First-principles data

Task: estimate the r2SCAN meta-GGA result for Ca6N3HCl2 (space group P-3m1).
Answer: number of electrons in occupied 2p states per N atom 4.9, band center ε_2p − E_VBM of occupied N states -0.41 eV, number of electrons in occupied 1s states per H atom 1.6, band center ε_1s − E_VBM of occupied H states -3.05 eV, number of electrons in occupied 3p states per Cl atom 5.8 and band center ε_3p − E_VBM of occupied Cl states -4.72 eV

Q: What does r2SCAN+rVV10 give for C16H15N3O2S (space group P-1)?
A: The number of electrons in occupied 2p states per C atom is 2.9, the band center ε_2p − E_VBM of occupied C states is -4.13 eV, the number of electrons in occupied 1s states per H atom is 0.7, the band center ε_1s − E_VBM of occupied H states is -5.07 eV, the number of electrons in occupied 2p states per O atom is 4.8 and the band center ε_2p − E_VBM of occupied O states is -3.05 eV.

Task: estimate the r2SCAN meta-GGA result for Ca2Pt4Si3As (space group P-4m2).
Answer: number of electrons in occupied 5d states per Pt atom 9.0, occupied Pt 5d band center relative to the Fermi level -4.30 eV, number of electrons in occupied 3p states per Si atom 3.0, occupied Si 3p band center relative to the Fermi level -4.13 eV, number of electrons in occupied 4s states per As atom 1.7 and occupied As 4s band center relative to the Fermi level -11.97 eV

Q: What does r2SCAN+rVV10 give for PrDyYb2S6 (space group P21/m)?
A: The number of electrons in occupied 5d states per Pr atom is 1.8, the number of electrons in occupied 5d states per Dy atom is 1.8, the number of electrons in occupied 5d states per Yb atom is 1.9, the number of electrons in occupied 4f states per Yb atom is 13.3, the occupied Yb 4f band center relative to the Fermi level is -1.63 eV and the number of electrons in occupied 3p states per S atom is 4.7.

Task: estimate the r2SCAN meta-GGA result for Na2Li3AuO4 (space group C2/m).
Answer: number of electrons in occupied 5d states per Au atom 8.8, band center ε_5d − E_VBM of occupied Au states -4.11 eV, number of electrons in occupied 2p states per O atom 5.2 and band center ε_2p − E_VBM of occupied O states -1.95 eV

Q: What does r2SCAN+rVV10 give for Cs4Ce3USe8 (space group R-3m)?
A: The number of electrons in occupied 5p states per Cs atom is 6.0, the band center ε_5p − E_VBM of occupied Cs states is -9.93 eV, the number of electrons in occupied 5d states per Ce atom is 1.7, the number of electrons in occupied 4f states per Ce atom is 1.2, the band center ε_4f − E_VBM of occupied Ce states is -0.69 eV and the number of electrons in occupied 6d states per U atom is 1.9.

Q: What does r2SCAN meta-GGA give for Ti5In2Sb (space group I4/mmm)?
A: The number of electrons in occupied 5s states per Sb atom is 1.5, the occupied Sb 5s band center relative to the Fermi level is -10.64 eV, the number of electrons in occupied 5p states per Sb atom is 3.7 and the occupied Sb 5p band center relative to the Fermi level is -4.13 eV.

Q: What does r2SCAN meta-GGA give for Sr2YVO6 (space group C2/m)?
A: The number of electrons in occupied 4d states per Y atom is 1.3, the band center ε_4d − E_VBM of occupied Y states is -2.44 eV, the number of electrons in occupied 3d states per V atom is 2.8, the band center ε_3d − E_VBM of occupied V states is -3.49 eV, the number of electrons in occupied 2p states per O atom is 5.0 and the band center ε_2p − E_VBM of occupied O states is -1.85 eV.

Task: estimate the r2SCAN+rVV10 result for Pb2HgS3 (space group C2/m).
Answer: number of electrons in occupied 6s states per Pb atom 1.9, band center ε_6s − E_VBM of occupied Pb states -7.21 eV, number of electrons in occupied 6p states per Pb atom 1.5, number of electrons in occupied 5d states per Hg atom 9.9, band center ε_5d − E_VBM of occupied Hg states -6.64 eV and number of electrons in occupied 3p states per S atom 4.8

Q: What does r2SCAN meta-GGA give for Sc4AuGeC (space group Cmcm)?
A: The number of electrons in occupied 3d states per Sc atom is 1.8, the occupied Sc 3d band center relative to the Fermi level is -1.98 eV, the number of electrons in occupied 5d states per Au atom is 9.6, the occupied Au 5d band center relative to the Fermi level is -4.90 eV, the number of electrons in occupied 4s states per Ge atom is 1.5 and the occupied Ge 4s band center relative to the Fermi level is -8.31 eV.

Q: What does r2SCAN meta-GGA give for La2Ag2O2SeS (space group P4mm)?
A: The number of electrons in occupied 2p states per O atom is 4.7, the band center ε_2p − E_VBM of occupied O states is -2.88 eV, the number of electrons in occupied 4p states per Se atom is 4.8, the band center ε_4p − E_VBM of occupied Se states is -2.24 eV, the number of electrons in occupied 3p states per S atom is 4.9 and the band center ε_3p − E_VBM of occupied S states is -2.54 eV.

Q: What does r2SCAN meta-GGA give for Cu6TaNbSe8 (space group F-43m)?
A: The number of electrons in occupied 3d states per Cu atom is 9.7, the band center ε_3d − E_VBM of occupied Cu states is -2.17 eV, the number of electrons in occupied 5d states per Ta atom is 4.0, the number of electrons in occupied 4d states per Nb atom is 4.2, the band center ε_4d − E_VBM of occupied Nb states is -3.13 eV and the number of electrons in occupied 4p states per Se atom is 4.6.

Task: estimate the r2SCAN meta-GGA result for Ni14GaAl (space group P4/mmm).
Answer: number of electrons in occupied 3d states per Ni atom 8.8, occupied Ni 3d band center relative to the Fermi level -2.28 eV, number of electrons in occupied 4s states per Ga atom 1.3, occupied Ga 4s band center relative to the Fermi level -7.81 eV, number of electrons in occupied 4p states per Ga atom 2.6 and occupied Ga 4p band center relative to the Fermi level -4.50 eV

Task: estimate the r2SCAN meta-GGA result for AgBiS2 (space group I41/amd).
Answer: number of electrons in occupied 4d states per Ag atom 9.9, band center ε_4d − E_VBM of occupied Ag states -3.32 eV, number of electrons in occupied 6s states per Bi atom 1.9, band center ε_6s − E_VBM of occupied Bi states -10.89 eV, number of electrons in occupied 6p states per Bi atom 2.2 and number of electrons in occupied 3p states per S atom 4.8

Q: What does r2SCAN meta-GGA give for Tm3InS6 (space group Pnnm)?
A: The number of electrons in occupied 5d states per Tm atom is 1.8, the number of electrons in occupied 5s states per In atom is 0.9, the band center ε_5s − E_VBM of occupied In states is -6.41 eV, the number of electrons in occupied 5p states per In atom is 1.6, the number of electrons in occupied 3p states per S atom is 4.7 and the band center ε_3p − E_VBM of occupied S states is -2.46 eV.

Q: What does r2SCAN meta-GGA give for ZrNb3Fe8 (space group R3m)?
A: The number of electrons in occupied 4d states per Zr atom is 3.2, the occupied Zr 4d band center relative to the Fermi level is -2.48 eV, the number of electrons in occupied 4d states per Nb atom is 4.3, the occupied Nb 4d band center relative to the Fermi level is -2.24 eV, the number of electrons in occupied 3d states per Fe atom is 6.7 and the occupied Fe 3d band center relative to the Fermi level is -2.64 eV.

Q: What does r2SCAN meta-GGA give for Zr3VFe8 (space group R3m)?
A: The number of electrons in occupied 4d states per Zr atom is 3.2, the occupied Zr 4d band center relative to the Fermi level is -2.44 eV, the number of electrons in occupied 3d states per V atom is 3.8, the occupied V 3d band center relative to the Fermi level is -2.09 eV, the number of electrons in occupied 3d states per Fe atom is 6.7 and the occupied Fe 3d band center relative to the Fermi level is -2.62 eV.

Task: estimate the r2SCAN meta-GGA result for Pd2InS3 (space group P-3m1).
Answer: number of electrons in occupied 4d states per Pd atom 8.8, occupied Pd 4d band center relative to the Fermi level -4.02 eV, number of electrons in occupied 5s states per In atom 1.4, occupied In 5s band center relative to the Fermi level -4.91 eV, number of electrons in occupied 5p states per In atom 1.4 and number of electrons in occupied 3p states per S atom 4.5

Q: What does r2SCAN+U+rVV10 give for (NH4)2CrF5·6H2O (space group P-3c1)?
A: The number of electrons in occupied 2p states per N atom is 4.3, the band center ε_2p − E_VBM of occupied N states is -6.27 eV, the number of electrons in occupied 1s states per H atom is 0.4, the band center ε_1s − E_VBM of occupied H states is -6.74 eV, the number of electrons in occupied 3d states per Cr atom is 4.0 and the band center ε_3d − E_VBM of occupied Cr states is -1.79 eV.

Task: estimate the r2SCAN meta-GGA result for TiNbPd6 (space group P4/mmm).
Answer: number of electrons in occupied 3d states per Ti atom 2.7, occupied Ti 3d band center relative to the Fermi level -2.81 eV, number of electrons in occupied 4d states per Nb atom 4.0, occupied Nb 4d band center relative to the Fermi level -3.49 eV, number of electrons in occupied 4d states per Pd atom 9.2 and occupied Pd 4d band center relative to the Fermi level -3.89 eV

Q: What does r2SCAN meta-GGA give for Fe6GeSi (space group P4/mmm)?
A: The number of electrons in occupied 3p states per Si atom is 3.3 and the occupied Si 3p band center relative to the Fermi level is -4.71 eV.

Q: What does r2SCAN meta-GGA give for IrGa3 (space group P42/mnm)?
A: The number of electrons in occupied 5d states per Ir atom is 8.0, the band center ε_5d − E_VBM of occupied Ir states is -3.99 eV, the number of electrons in occupied 4s states per Ga atom is 1.1, the band center ε_4s − E_VBM of occupied Ga states is -7.00 eV, the number of electrons in occupied 4p states per Ga atom is 2.0 and the band center ε_4p − E_VBM of occupied Ga states is -4.35 eV.

Q: What does r2SCAN+rVV10 give for LaRhBi2 (space group C2/c)?
A: The number of electrons in occupied 5d states per La atom is 2.1, the occupied La 5d band center relative to the Fermi level is -2.19 eV, the number of electrons in occupied 4f states per La atom is 0.2, the occupied La 4f band center relative to the Fermi level is -1.69 eV, the number of electrons in occupied 4d states per Rh atom is 8.4 and the occupied Rh 4d band center relative to the Fermi level is -2.48 eV.

Q: What does r2SCAN meta-GGA give for Cs2Cd(SeO3)2 (space group R-3m)?
A: The number of electrons in occupied 5p states per Cs atom is 6.0, the band center ε_5p − E_VBM of occupied Cs states is -6.46 eV, the number of electrons in occupied 4d states per Cd atom is 10, the band center ε_4d − E_VBM of occupied Cd states is -6.10 eV, the number of electrons in occupied 4p states per Se atom is 2.2 and the band center ε_4p − E_VBM of occupied Se states is -4.32 eV.